Simulation summary

According to r2SCAN with HSE06 band edges, a Mg-on-Al substitution in BaAl4S7 in Pmn2_1, No. 31 (at (0.25, 0.18, 0.42) on the 4b Wyckoff position) (remark: further charges may be stable) has a transition level above valence band (0/-1) of 0.78 eV and a transition level below conduction band (0/-1) of 3.37 eV.
According to HSE06, Si on Ga's site in Ca2BiGaO6 in P21/c (remark: further charges may be stable) has a transition level above valence band (+1/0) of 2.72 eV and a transition level below conduction band (+1/0) of 0.02 eV.
At the HSE06 level, interstitial Cu in amorphous LaAlO3 (mean over sites) (remark: this method failed its lab check; a learned potential made the glass) shows a transition level above valence band (0/-1) of 3.79 eV, a transition level below conduction band (0/-1) of 1.48 eV, a transition level above valence band (+1/-1) of 4.04 eV and a transition level below conduction band (+1/-1) of 1.23 eV.
According to r2SCAN with HSE06 band edges, a F-on-O substitution in TlCd(NO2)3 in R3, No. 146 (at (0.0, 0.77, 0.29) on the 9b Wyckoff position) (remark: further charges may be stable) has a transition level above valence band (+1/0) of 1.06 eV and a transition level below conduction band (+1/0) of 2.79 eV.